First-principles data

formula  space group  theory  result
NaInHfF6  P-31c, #163  r²SCAN shifted to the HSE06 gap  static index of refraction (electronic only) 1.56; high-frequency dielectric constant ε_∞ 2.42; refractive index at 589 nm 1.58; long-wavelength birefringence 0.001; 589 nm birefringence 0.000; ν_d 29
BiInAl2Se6  C2/c, #15  r²SCAN+rVV10 shifted to the HSE06 gap  static index of refraction (electronic only) 2.89; high-frequency dielectric constant ε_∞ 8.36; refractive index at 589 nm 3.45; long-wavelength birefringence 0.093; 589 nm birefringence 0.413; E_onset (direct absorption, α = 1/μm) 2.09 eV
Li2ZrWN4  Pmn21, #31  r²SCAN shifted to the HSE06 gap  static index of refraction (electronic only) 2.54; high-frequency dielectric constant ε_∞ 6.44; refractive index at 589 nm 2.68; long-wavelength birefringence 0.266; 589 nm birefringence 0.330; ν_d 14
CrSnF4  C2/c, #15  r²SCAN+U shifted to the HSE06 gap  static index of refraction (electronic only) 1.77; high-frequency dielectric constant ε_∞ 3.14; refractive index at 589 nm 1.83; long-wavelength birefringence 0.099; 589 nm birefringence 0.121; ν_d 17